Simulation summary

Q: What does DFT (r2SCAN) give for cubic Rh6La2P (space group Fm-3m)?
A: The lanthanum 5d occupation number per atom is 2.2, the centre of gravity of the occupied La 5d states with respect to the Fermi energy is -2.57 eV, the lanthanum 4f occupation number per atom is 0.2, the centre of gravity of the occupied La 4f states with respect to the Fermi energy is -1.92 eV, the rhodium 4d occupation number per atom is 8.3 and the centre of gravity of the occupied Rh 4d states with respect to the Fermi energy is -2.24 eV.

Q: What does DFT (r2SCAN) give for tetragonal RhMg2LaSr (space group P4/mmm)?
A: The lanthanum 5d occupation number per atom is 2.8, the centre of gravity of the occupied La 5d states with respect to the Fermi energy is -1.71 eV, the lanthanum 4f occupation number per atom is 0.2, the centre of gravity of the occupied La 4f states with respect to the Fermi energy is -1.66 eV, the rhodium 4d occupation number per atom is 8.6 and the centre of gravity of the occupied Rh 4d states with respect to the Fermi energy is -2.54 eV.